Compound  Symmetry  Functional  Remark  Result
Nb1 S1 Te1  F-43m, #216  HSE06 hybrid DFT  -  conventional cell volume 1182 Å³; number of formula units Z 16
Ni2PtAl3  Cmmm  MACE-MPA-0 (machine-learned potential)  -  conventional cell volume 155.7 Å³; number of formula units Z 2
Hf2TaO5N  Pca21  HSE06 hybrid DFT  -  conventional cell volume (36 atoms) 430.9 Å³
Pt2 Sn1 Zr1  P4_2/mmc, #131  SevenNet-0 (machine-learned potential)  doubtful: it relaxed to a cell whose proportions differ from the given one's by over 8%  conventional cell volume 303.6 Å³; number of formula units Z 4
Ag2GeS3  Cmc21  GGA-PBE  -  conventional cell volume (Z = 4) 551.8 Å³
Ni1 P4 Si3  I-42m, #121  r2SCAN meta-GGA  -  conventional cell volume 277.1 Å³; number of formula units Z 2
O6 Pd1 Sr1 U1  P-31c, #163  r2SCAN meta-GGA  -  conventional cell volume (Z = 2) 271.6 Å³; volume per atom 15.09 Å³
S1 Te2 Zn3  C222, #21  Stillinger-Weber (force field)  -  conventional cell volume (24 atoms) 610.9 Å³
S1 Zr1  Cmcm, #63  MACE-MPA-0 (machine-learned potential)  -  conventional cell volume 141.7 Å³; number of formula units Z 4
Ba3 Dy2 P4 S16  Pbcn, #60  r2SCANh  -  conventional cell volume 2529 Å³; number of atoms in the cell 100; volume per atom 25.29 Å³
ZnH3CPO4  R-3  r2SCAN meta-GGA  -  conventional cell volume (hexagonal axes) 1726 Å³; number of atoms in the cell 180
Ac4 B4 Br5  C2/m, #12  r2SCAN+rVV10  -  conventional cell volume 669.2 Å³; number of atoms in the cell 26
AgInSe2  P3m1  WC  -  conventional cell volume 110.3 Å³; number of atoms in the cell 4; volume per atom 27.56 Å³
Hf5MnGa3  P63/mcm  r2SCAN meta-GGA  -  conventional cell volume 330.3 Å³; number of atoms in the cell 18
Ga2SiO5  P21/m  HSE06 hybrid DFT  -  conventional cell volume 191.2 Å³; number of atoms in the cell 16
Ge1 O6 Sr2 Ti1  Fm-3m, #225  HSE06 hybrid DFT  -  conventional cell volume 454.0 Å³; number of formula units Z 4
La10Ga3As3  P-62m  r2SCAN meta-GGA  -  conventional cell volume 483.2 Å³; number of formula units Z 1
Ba2 Ho1 O6 Ta1  I4/m, #87  r2SCAN meta-GGA  -  conventional cell volume (Z = 2) 299.8 Å³
Al2 As1 Cu1 Se2  I-4m2, #119  GGA-PBEsol  -  conventional cell volume 262.5 Å³; number of formula units Z 2
Se7 Ta2 Te1 Zr2  Pm, #6  r2SCAN+D3(BJ)  -  conventional cell volume 292.3 Å³; number of formula units Z 1; volume per atom 24.36 Å³
Al1 N1 Sc3  Pm-3m, #221  r2SCAN meta-GGA  -  conventional cell volume (Z = 1) 85.40 Å³
Mg1 P1 Tl1  P4/nmm, #129  PET-OMAD-S (machine-learned potential)  -  conventional cell volume (6 atoms) 139.0 Å³
Cr1 Ge3 La1  P6_3/mmc, #194  GGA-PBE  -  conventional cell volume 192.3 Å³; number of formula units Z 2
Ga1 In7 Se7 Te1  P3m1, #156  PET-MAD-S 1.6+D3(BJ) (machine-learned potential)  -  conventional cell volume 469.4 Å³; number of atoms in the cell 16